We ran rVV10 on a 2D form of HfSe3 (space group P2_1/m, No. 11) (3 ML) and found that its cleavage energy is 0.41 J m⁻².
When a sheet of NbFeS5 (space group P21/m) (1 layer) is calculated with r²SCAN+rVV10, the cleavage energy is 0.35 J m⁻².